- SnIn2ZnSb4 (space group I-42m), point defect C_In: a hydrogen-like model (on r2SCAN's band mass) (remark: a hydrogen-like estimate) donor level below the CBM (HSE06) 0.00 eV, HSE06 depth of the defect's deepest level from the nearer band edge 0.00 eV
- Al3Cs3Sb4 (space group P2_1/c), point defect v_Sb: the study of a defect in HSE06 (with r2SCAN's lattice and size correction) donor level below the CBM (HSE06) 0.67 eV, HSE06-calculated depth of the deepest anion vacancy defect level, measured from the nearer of the VBM and CBM 0.67 eV